Simulation summary

## Mg2Y6Ga3Si (I4mm), -2.4% biaxial strain in the (001) plane, other dimensions held
HSE06 results
density of states N(E) averaged over approximately EF ± 0.4 eV: 0.449 states/eV per atom
strain-induced change in total energy: 12.14 meV/atom
average in-plane normal stress (+ tensile, − compressive): -3.550 GPa

## betaII-trilithium vanadate
r2SCAN results
refractive index for light polarized along the a axis: 1.755
refractive index for polarisation parallel to the b-axis: 1.723
refractive index for light polarized along the c axis: 1.773

## ilmenite nickel titanium trioxide (R3̄), uniaxial ε_[0001] = -1.5%, ε⊥ = 0
r2SCAN results
remark: not the ground state
frequency of the lowest Γ-point optical mode (negative values denote imaginary frequencies): 200.2 cm-1

## CaPd₆Bi₆ (Immm)
r2SCAN results
(ρλ)_max (worst transport axis): 18.3 ×10⁻¹⁶ Ω m²

## CdZn₃Se₂Te₂ (R3m), uniaxial ε_[112̄0] = +2.25%, ε⊥ = 0
PET-OMat-S (machine-learned potential) results
frequency of the lowest Γ-point optical mode (negative values denote imaginary frequencies): 28.74 cm-1

## Fr4Pa3Si4O17 (C2/m)
r2SCAN results
spin contribution to the total magnetic moment with SOC: 0.84 μB per formula unit

## cubic K₂NiFe(CN)₆
r2SCAN results
E_form: -0.13 eV per atom

## Sr2AgAl4Si3 (P-4m2)
r2SCAN results
EFG Vzz (Sr): -1.69 ×10²¹ V/m²
asymmetry parameter η of the Sr EFG tensor: 0.98
modulus of the strontium nuclear quadrupole coupling e²Qq/h: 12.5 MHz
frequency of the uppermost Sr NQR line: 1.91 MHz
EFG Vzz (Ag): -9.76 ×10²¹ V/m²
asymmetry parameter η of the Ag EFG tensor: 0.00

## Ca₂FeN₂ (C2/m), (001) surface plane, outermost layer Fe, subsurface N, from the bulk band edges
r2SCAN results
surface electron affinity (EA): 2.43 eV

## Sr₂MgCu₄Zn₃ (P4̄m2)
r2SCAN results
Sr 4d contribution to N(EF) in states per eV per Sr atom: 0.65
Cu 3d contribution to N(EF) in states per eV per Cu atom: 0.062
Zn 3d contribution to N(EF) in states per eV per Zn atom: 0.006

## Pnma BaH₂(001) on I4̄2m Cu₂HgSiTe₄(001)
r2SCAN+rVV10 with HSE06 band edges results
VBO (film relative to the substrate): -1.17 eV
CBO (film relative to the substrate): 2.02 eV

## CaV2O4 (R3m)
HSE06 results
calculated VBM–CBM gap: 2.63 eV
measured: CaV2O4 (Pnma): optical gap 0.07 eV (onset of optical conductivity, optical conductivity from reflectivity)

## BaInGa2Ge (C2), (100) surface, 9.7 Å film
HISS+SOC results
WF: 3.69 eV

## YScN₂ (P4/mmm), SL with (m, n) = (1, 1)
r2SCAN results
V/N: 13.2 Å³/atom

## AlB2-type yttrium diboride (P6/mmm)
PBEsol results
elastic modulus C33: 350.3 GPa
elastic modulus C44: 171.8 GPa
isotropic Poisson ratio (VRH): 0.146
isotropic aggregate VP: 8.640 km s⁻¹
vt (polycrystal): 5.561 km s⁻¹
Debye temperature from elastic constants: 797.9 K

## AgAu₁₄Ga (Amm2)
r2SCAN results
mean Bader charge on silver atoms: 0.24 e
mean Bader charge on gold atoms: -0.06 e
mean Bader charge on gallium atoms: 0.66 e

## La3CoO6 (Cmc21)
r2SCAN+U and HSE06 results
remark: signs depend on the cell's orientation
e15 coefficient: 0.10 C m⁻²
e24 coefficient: -0.12 C m⁻²
e31 coefficient: -0.33 C m⁻²
e32 coefficient: -0.49 C m⁻²
e33 coefficient: -0.33 C m⁻²

## CdMg₄S₄Se (R3m)
vdW-DF3-opt2 results
remark: doubtful: it includes the strain energy of another functional's geometry
E_form: -1.35 eV per atom

## Sn₅Sb₄As (I4/mmm)
r2SCAN+rVV10 results
EFG Vzz (As): 2.95 ×10²¹ V/m²
asymmetry parameter η of the As EFG tensor: 0.00
modulus of the arsenic nuclear quadrupole coupling e²Qq/h: 22.2 MHz
frequency of the uppermost As NQR line: 11.1 MHz

## CaBiTaO₅ (Pbca)
r2SCAN shifted to the HSE06 gap+SOC results
a-axis refractive index at 589 nm: 2.19
refractive index nb at 589 nm: 2.19
nc(589 nm): 2.15

## Pt4S3Se3Te2 (P3m1)
r2SCAN+rVV10 results
frequency of the lowest Γ-point optical mode (negative values denote imaginary frequencies): 15.78 cm-1

## CaZrBi (I4/mmm)
r2SCAN+rVV10 results
mean Bader basin volume V_Bader of Ca: 15.4 Å3
mean Bader basin volume V_Bader of Zr: 22.7 Å3
mean Bader basin volume V_Bader of Bi: 45.1 Å3

## V₅Mo (P3̄m1), +1.2% isotropic strain within the (0001) plane
PBEsol results
calculated VBM–CBM gap: 0.00 eV

## Ce2CrIrP2O2 (P-4m2)
r2SCAN results
mean Bader charge on cerium atoms: 2.02 e
mean Bader charge on chromium atoms: 0.94 e
mean Bader charge on iridium atoms: -0.73 e
mean Bader charge on phosphorus atoms: -0.84 e
mean Bader charge on oxygen atoms: -1.29 e